GaY2 (space group I4/mcm, No. 140) by r2SCAN meta-GGA -> unscreened plasma energy of free electrons 3.30 eV, least unscreened plasma energy over polarisations 2.67 eV, lowest plasmon 13.01 eV, plasmonic quality −ε1/ε2 at 633 nm 0.08, sunlight absorbed by an opaque piece 50 %, daylight through a 10 nm film 43 %
Ba3Te2O9 (space group P63/mmc, No. 194) by r2SCAN meta-GGA -> electrons per atom (filled shells, O 2p) 5.1, band centre from the valence band top (filled shells, O 2p) -1.86 eV
Ca2LiBr5 (space group Cmcm, No. 63) by r²SCAN+SOC -> valence spin splitting 0.00 meV, valence spin splitting coefficient α 0.00 eV Å, conduction spin splitting 0.00 meV, conduction spin splitting coefficient α 0.00 eV Å
Nb2RuCu (space group P4/mmm, No. 123) by DFT (PBEsol) -> calculated band gap 0.00 eV
Al4Ru5Hf (space group P4/mmm, No. 123) by r2SCAN meta-GGA -> reflectance (450 nm) 41 %, reflectance (550 nm) 37 %, reflectance (633 nm) 32 %, reflectance (650 nm) 32 %
MgTiCrO4 (space group P1), random alloy by HSE06 hybrid DFT -> calculated band gap 2.30 eV
TiLiCs2Cl6 (space group Immm, No. 71) by r²SCAN+U+rVV10 -> energy above hull 0.0 meV/atom, density 3.43 g/cm³
Ta2Zr3Hf2ZnO16 (space group P21, No. 4) by r2SCAN meta-GGA -> calculated band gap 3.61 eV